We ran r²SCAN and r²SCAN+rVV10 on LaHBr2 in P63/mmc and found that its ε(0) is 7.
When Sc3Ag2Zn3 in P-62m is calculated with r²SCAN, the bare plasma frequency ωpl is 4.10 eV, the root mean square (RMS) electron velocity on the Fermi surface is 4.14 ×10⁵ m/s, the ρ0 × λ is 13.1 ×10⁻¹⁶ Ω m², the smallest principal plasma frequency is 2.81 eV, the max. plasma freq. is 5.88 eV and the product of bulk resistivity and mean free path (ρ0λ) along the optimal axis is 6.59 ×10⁻¹⁶ Ω m².